Computed values

With r²SCAN+D3(BJ)-ATM, we obtain for AgCuSe4SiZn (No. 82) a unit-cell volume (Z = 2) of 357.0 Å³ and a volume per atom of 22.31 Å³.